DFT results

Formula, Functional, Result
bilayer with MoSSe on top of MoS₂, HSE06 with r2SCAN's spin-orbit shift, calculated lower sheet's gap 2.074 eV; calculated upper sheet's gap 1.938 eV
bilayer with MoTe₂ on top of ZrSe₃, HSE06 with r2SCAN's spin-orbit shift, calculated lower sheet's gap 1.222 eV; calculated upper sheet's gap 1.367 eV
bilayer with LaOI on top of SnS₂, HSE06 with r2SCAN's spin-orbit shift, calculated lower sheet's gap 2.46 eV; calculated upper sheet's gap 4.50 eV
bilayer with MoSSe on top of WSi₂N₄, HSE06 with r2SCAN's spin-orbit shift, calculated lower sheet's gap 2.73 eV; calculated upper sheet's gap 1.94 eV
bilayer with Mg(OH)₂ on top of WS₂, HSE06 with r2SCAN's spin-orbit shift, calculated lower sheet's gap 2.04 eV; calculated upper sheet's gap 4.69 eV
bilayer with Bi₂Te₃ on top of CdI₂, HSE06 with r2SCAN's spin-orbit shift, calculated lower sheet's gap 3.12 eV
bilayer with GeSe on top of SnSb₂Te₄, HSE06 with r2SCAN's spin-orbit shift, calculated lower sheet's gap 0.585 eV; calculated upper sheet's gap 1.819 eV
bilayer with LaOI on top of Sb₂Te₃, HSE06 with r2SCAN's spin-orbit shift, calculated lower sheet's gap 0.718 eV; calculated upper sheet's gap 4.50 eV
bilayer with BN on top of WSe₂, HSE06 with r2SCAN's spin-orbit shift, calculated lower sheet's gap 1.72 eV; calculated upper sheet's gap 5.65 eV
HfSe3 on SiH, HSE06 with r2SCAN's spin-orbit shift, calculated lower sheet's gap 2.91 eV; calculated upper sheet's gap 1.05 eV
bilayer with SnO on top of PtSe₂, HSE06 with r2SCAN's spin-orbit shift, calculated lower sheet's gap 1.74 eV; calculated upper sheet's gap 3.96 eV
Mo0.25W0.75Te2 on MoTe2, HSE06 with r2SCAN's spin-orbit shift, calculated lower sheet's gap 1.37 eV; calculated upper sheet's gap 1.22 eV
MoSTe on PtSeTe, HSE06 with r2SCAN's spin-orbit shift, calculated lower sheet's gap 1.13 eV; calculated upper sheet's gap 1.49 eV
bilayer with YOI on top of Mo₀.₅W₀.₅Te₂, HSE06 with r2SCAN's spin-orbit shift, calculated lower sheet's gap 1.29 eV; calculated upper sheet's gap 4.44 eV
Mo0.5W0.5Te2 on HfSeS, HSE06 with r2SCAN's spin-orbit shift, calculated lower sheet's gap 1.411 eV; calculated upper sheet's gap 1.286 eV